[DFT (r2SCAN)] Rh6CaGeAs3 in P-6m2, hexagonal: unit cell volume (Z = 1) = 170.1 Å³
[rVV10] SnTaS4 in P-6m2, hexagonal: unit cell volume = 129.4 Å³, number of atoms in the cell = 6
[DFT (PBEsol)] In2AlAs3 in I-4m2: cell volume V = 315.7 Å³, number of atoms in the cell = 12
[optB86b-vdW] Ti2GaC in R-3m: volume of the conventional unit cell (hexagonal axes, 12 atoms) = 162.3 Å³, volume per atom = 13.53 Å³
[BEEF-vdW] Hf4PdIn in P2/m: unit cell volume (Z = 1) = 126.6 Å³
[r2SCAN+rVV10] ZnCs2O2 in I4/mmm, tetragonal: volume of the unit cell = 259.9 Å³, number of atoms in the cell = 10
[DFT (PBEsol)] RuCoIrPdSi8 in Pmm2: volume of the conventional unit cell (Z = 1) = 173.7 Å³
[rev-vdW-DF2] HfTiZr2S8 in P-3m1, trigonal: unit cell volume = 256.9 Å³, number of formula units Z = 1, volume per atom = 21.41 Å³
[DFT (PBEsol)] Nb5Ta3 in P4/mmm, tetragonal: cell volume = 140.6 Å³, number of formula units Z = 1
[rVV10] Be6S5O in P31m, trigonal: unit-cell volume = 157.4 Å³, number of atoms in the cell = 12
[BEEF-vdW] orthorhombic Bi2Se3 in Pnma: volume of the unit cell = 625.2 Å³, number of formula units Z = 4
[DFT (r2SCAN)] CoCa2H4 in I4/mmm, tetragonal: unit cell volume (14 atoms) = 175.8 Å³